Calculated properties

With r²SCAN+rVV10, we obtain for C6H4MoN6O8Zn2 (space group No. 121) an elastic constant (C11) of 25.9 GPa, an elastic constant (C12) of 22.1 GPa, an elastic constant (C13) of 1.0 GPa, an elastic constant (C33) of 2.7 GPa, an elastic constant (C44) of 3.0 GPa and an elastic constant (C66) of 12.5 GPa.
Calculations on PtRhZn6 (space group No. 25) with DFT-r2SCAN yield a states at the Fermi level of 0.30 per eV per atom.
With PBEsol+SOC, we obtain for C15 TiCo2 (space group Fd-3m) a density of states within about 0.2 eV of the Fermi level of 1.405 states/eV per atom.
With DFT-r2SCAN, we obtain for HfZr (space group Pmma) a bulk modulus of 103 GPa.
Calculations on CsGdSe2 (space group No. 166) with HSE12s yield a computed band gap of 2.33 eV.
With PBEsol+DMFT, we obtain for the As_Sn defect in LaNi2ScSn2 (space group No. 164) (25% As doping) a largest lasting moment of a d shell in the paramagnet of 0.071 μB and a largest instantaneous moment of a d shell of 0.988 μB.
With DFT-r2SCAN, we obtain for PtScZn2 (space group No. 59) a reflectance (450 nm) of 52 %, a reflectance (550 nm) of 54 %, a reflectance (633 nm) of 56 % and a reflectance (650 nm) of 56 %.
Calculations on Sn2Te6Ti (space group No. 148) (R3 ordered phase, 33% dissimilar pairs) with r²SCAN+D3(BJ) yield a volume of 30.4 Å³ per atom.
Calculations on InSbTe2 (space group P21/m) with r²SCAN+rVV10 yield a resistivity times mean free path along worst axis of 362 ×10⁻¹⁶ Ω m².
With r²SCAN+rVV10, we obtain for Cs2NiF4 (space group I4/mmm) a mean electron mass of 7.80 electron masses.
Calculations on AgS6Ta3 (space group No. 193) with DFT-r2SCAN (remark: metallic, and in good metals electrons carry most of the heat) yield a bulk over shear modulus of 2.21, a longitudinal sound speed of 3.85 km/s, a transverse sound speed of 2.04 km/s, a mean sound speed of 2.29 km/s, a Debye temperature of 251 K and a minimum lattice thermal conductivity of 0.60 W/(m K).
Calculations on beta-As2Te3 with PET-OMAD-S+D3(BJ) (machine-learned potential) yield a lowest optical phonon at the zone centre (negative if imaginary) of 70.16 cm⁻¹.
Calculations on substitutional S on the Si site at the NiSi(212)/Si(001) interface (sheet concentration of 1.69×10¹⁴ atoms/cm²) with DFT-r2SCAN (remark: the contact is strongly strained; a lone dopant may differ; an idealized interface; this method failed its lab check) yield a segregation energy (from the interior of NiSi) of -1.14 eV.
Calculations on CeF6NiRb (space group No. 163) with r²SCAN+U yield a net moment of 0.33 μB per atom.
Calculations on Pd4Y2Zn3 (space group No. 64) with DFT-r2SCAN yield a volume of 17.5 Å³ per atom.
Calculations on SrIn4Ga2 (space group Cmmm) with DFT-r2SCAN yield a states at the Fermi level of 0.47 per eV per atom.